Calculated properties

We ran r2SCAN+U+rVV10 on FrTiI3 (C2/m, #12) and found that its energy separation to the next valence band of the same spin is 0.00 eV.
When Cs2KPuO5 (Immm) is calculated with r2SCAN, the energy separation to the next valence band of the same spin is 0.06 eV.
When AgPuTeSe (C2/m, #12) is calculated with r2SCAN+rVV10, the energy separation to the next valence band of the same spin is 0.01 eV.
We ran r2SCAN+rVV10 on C11H9ClCuN9 (P2_1/m, #11) and found that its energy separation to the next valence band of the same spin is 0.00 eV.
When CaIrF6·2H2O (P2_1/c, #14) is calculated with r2SCAN, the energy separation to the next valence band of the same spin is 0.00 eV.
We ran r2SCAN on Ba2InNpO6 (Fm-3m, #225) and found that its energy separation to the next valence band of the same spin is 0.67 eV.
We ran r2SCAN+U on ZnMnO3 (Pnma) and found that its energy separation to the next valence band of the same spin is 0.04 eV.
We ran r2SCAN on RbNa2MnH6 (P2_1/c, #14) and found that its energy separation to the next valence band of the same spin is 0.00 eV.
When Sr2AgIrO6 (P-1) is calculated with r2SCAN, the energy separation to the next valence band of the same spin is 0.01 eV.
We ran r2SCAN+U on Ra2CrTaO6 (Fm-3m, #225) and found that its energy separation to the next valence band of the same spin is 0.21 eV.
When Tl3FeF6 (P21/c) is calculated with r2SCAN+U, the energy separation to the next valence band of the same spin is 0.00 eV.
We ran r2SCAN+U on UMo2O8 (Pban, #50) and found that its energy separation to the next valence band of the same spin is 0.00 eV.
When CsTl2Cu2F7 (Immm, #71) is calculated with r2SCAN, the energy separation to the next valence band of the same spin is 0.02 eV.
When Na2Fe3F8 (C2/m, #12) is calculated with r2SCAN+U, the energy separation to the next valence band of the same spin is 0.11 eV and the energy separation between the spin-up and spin-down valence-band maxima is 1.58 eV.
We ran r2SCAN+U on Ba6Co7F26 (Cm, #8) and found that its energy separation to the next valence band of the same spin is 0.03 eV and its energy separation between the spin-up and spin-down valence-band maxima is 0.05 eV.
We ran r2SCAN on Gd6MoO12 (R-3, #148) and found that its energy separation to the next valence band of the same spin is 0.00 eV.
When TlBaUBr6 (P-31c, #163) is calculated with r2SCAN+U, the energy separation to the next valence band of the same spin is 0.00 eV and the energy separation between the spin-up and spin-down valence-band maxima is 1.90 eV.
When ScCrF6 (Fm-3m, #225) is calculated with r2SCAN+U, the energy separation to the next valence band of the same spin is 0.05 eV.
We ran r2SCAN on Ba2Gd2O5 (P4mm, #99) and found that its energy separation to the next valence band of the same spin is 0.00 eV.
When FeBr2Cl (Imm2, #44) is calculated with r2SCAN+U+rVV10, the energy separation to the next valence band of the same spin is 0.04 eV.
We ran r2SCAN+U on AgNi2AsO6 (R3, #146) and found that its energy separation to the next valence band of the same spin is 0.00 eV.
When GdAgSeS (P2_1, #4) is calculated with r2SCAN, the energy separation to the next valence band of the same spin is 0.43 eV.
When Ba4NpHf3O12 (Im-3m, #229) is calculated with r2SCAN, the energy separation to the next valence band of the same spin is 0.00 eV.
We ran r2SCAN+U+rVV10 on Tl2MoSCl5 (I4mm) and found that its energy separation to the next valence band of the same spin is 0.21 eV.
When Ag2FeAlO4 (P-3m1) is calculated with r2SCAN+U, the energy separation to the next valence band of the same spin is 0.00 eV.
When K2LiCuF6 (Fm-3m, #225) is calculated with r2SCAN, the energy separation to the next valence band of the same spin is 0.15 eV.
We ran r2SCAN+rVV10 on half-Heusler CePtBi and found that its energy separation to the next valence band of the same spin is 1.01 eV.
When Cm2S3 (Pnma) is calculated with r2SCAN, the energy separation to the next valence band of the same spin is 0.17 eV.
When CuCdPdO4 (Imma, #74) is calculated with r2SCAN, the energy separation to the next valence band of the same spin is 0.00 eV.
When Na2MnSe3 (C2/m, #12) is calculated with r2SCAN, the energy separation to the next valence band of the same spin is 0.00 eV.
We ran r2SCAN+rVV10 on TlBaNpS4 (I4mm, #107) and found that its energy separation to the next valence band of the same spin is 0.39 eV.
We ran r2SCAN on PdAlCrO6 (P42nm) and found that its energy separation to the next valence band of the same spin is 0.10 eV.